Computed values

B2 YRh in Pm-3m
functional: DFT-r2SCAN
conventional cell volume (2 atoms): 39.92 Å³